Simulation summary

formula & theory & cell volume V [Å³] & number of atoms in the cell \\
\hline
orthorhombic potassium perchlorate & r2SCAN meta-GGA & 358.6 & 24 \\